First-principles data

r²SCAN+rVV10 predicts that FrInSe (Cmcm, no. 63) has an energy above hull of 41 meV/atom, a states at Fermi level of 0.02 per eV per atom, an unenhanced Sommerfeld coefficient of 0.18 mJ/(mol K²), a density of 6.28 g/cm³ and a formation energy with spin-orbit coupling of -0.931 eV/atom. r²SCAN gives La2Co3RuP4 (P-4m2) an energy above hull of 71 meV/atom, a cohesive energy of 5.16 eV/atom, a states at Fermi level of 0.44 per eV per atom, an unenhanced Sommerfeld coefficient of 10.5 mJ/(mol K²) and a density of 7.35 g/cm³. r²SCAN predicts that Y3AuZn3 (Imm2, no. 44) has an energy above hull of 63 meV/atom, a cohesive energy of 3.40 eV/atom, a states at Fermi level of 0.72 per eV per atom, an unenhanced Sommerfeld coefficient of 11.90 mJ/(mol K²), a density of 7.00 g/cm³ and a formation energy with spin-orbit coupling of -0.529 eV/atom. r²SCAN predicts that Pt2AgSn (P4/mmm, no. 123) has an energy above hull of 100 meV/atom, a cohesive energy of 4.62 eV/atom, a states at Fermi level of 0.31 per eV per atom, an unenhanced Sommerfeld coefficient of 2.96 mJ/(mol K²), a density of 15.18 g/cm³ and a formation energy with spin-orbit coupling of -0.213 eV/atom. r²SCAN gives Ba2Au3Zn4Bi (P-4m2) an energy above hull of 99 meV/atom, a cohesive energy of 2.75 eV/atom, a states at Fermi level of 0.39 per eV per atom, an unenhanced Sommerfeld coefficient of 9.3 mJ/(mol K²), a density of 9.31 g/cm³ and a formation energy with spin-orbit coupling of -0.505 eV/atom. r²SCAN predicts that Sc2NbCu (P4/mmm, no. 123) has an energy above hull of 114 meV/atom, a cohesive energy of 4.64 eV/atom, a states at Fermi level of 0.77 per eV per atom, an unenhanced Sommerfeld coefficient of 7.28 mJ/(mol K²) and a density of 5.48 g/cm³. r²SCAN gives Ni2Pd6Ag (P-6m2) an energy above hull of 83 meV/atom, a cohesive energy of 4.04 eV/atom, a states at Fermi level of 0.65 per eV per atom, an unenhanced Sommerfeld coefficient of 13.86 mJ/(mol K²) and a density of 10.88 g/cm³. r²SCAN predicts that CaCo2ZnGe2 (P-3m1, no. 164) has an energy above hull of 49 meV/atom, a cohesive energy of 3.76 eV/atom, a states at Fermi level of 0.36 per eV per atom, an unenhanced Sommerfeld coefficient of 5.10 mJ/(mol K²) and a density of 6.33 g/cm³. r²SCAN predicts that Na2Pd2US4 (C2/m) has an energy above hull of 94 meV/atom, a cohesive energy of 4.24 eV/atom, a states at Fermi level of 0.12 per eV per atom, an unenhanced Sommerfeld coefficient of 2.52 mJ/(mol K²), a density of 5.65 g/cm³ and a formation energy with spin-orbit coupling of -1.171 eV/atom. r²SCAN gives Ag5Zn5Ga2 (C2/m, no. 12) an energy above hull of 55 meV/atom, a cohesive energy of 2.27 eV/atom, a states at Fermi level of 0.24 per eV per atom, an unenhanced Sommerfeld coefficient of 6.6 mJ/(mol K²) and a density of 8.85 g/cm³. r²SCAN gives Ag5BiO5 (C2/m, no. 12) an energy above hull of 49 meV/atom, a cohesive energy of 3.18 eV/atom, a states at Fermi level of 0.22 per eV per atom, an unenhanced Sommerfeld coefficient of 5.7 mJ/(mol K²), a density of 8.58 g/cm³ and a formation energy with spin-orbit coupling of -0.330 eV/atom. r²SCAN predicts that Ni3RuGa4 (P4/mmm, no. 123) has an energy above hull of 44 meV/atom, a cohesive energy of 4.31 eV/atom, a states at Fermi level of 0.37 per eV per atom, an unenhanced Sommerfeld coefficient of 7.04 mJ/(mol K²) and a density of 9.33 g/cm³. r²SCAN gives Ca4PdAg3 (Pmm2, no. 25) an energy above hull of 3 meV/atom, a cohesive energy of 3.03 eV/atom, a states at Fermi level of 0.45 per eV per atom, an unenhanced Sommerfeld coefficient of 8.48 mJ/(mol K²) and a density of 4.73 g/cm³. r²SCAN gives TaPd3Zn2 (P4/mmm) an energy above hull of 27 meV/atom, a cohesive energy of 4.36 eV/atom, a states at Fermi level of 0.37 per eV per atom, an unenhanced Sommerfeld coefficient of 5.22 mJ/(mol K²), a density of 11.94 g/cm³ and a formation energy with spin-orbit coupling of -0.491 eV/atom. r²SCAN predicts that Zr3Co2CuAl3 (P-62m, no. 189) has an energy above hull of 0.0 meV/atom, a cohesive energy of 5.10 eV/atom, a states at Fermi level of 0.23 per eV per atom, an unenhanced Sommerfeld coefficient of 4.95 mJ/(mol K²) and a density of 6.16 g/cm³. r²SCAN gives Ni3Au2Sn2 (R-3m, no. 166) an energy above hull of 103 meV/atom, a cohesive energy of 3.95 eV/atom, a states at Fermi level of 0.45 per eV per atom, an unenhanced Sommerfeld coefficient of 7.42 mJ/(mol K²), a density of 12.2 g/cm³ and a formation energy with spin-orbit coupling of -0.056 eV/atom.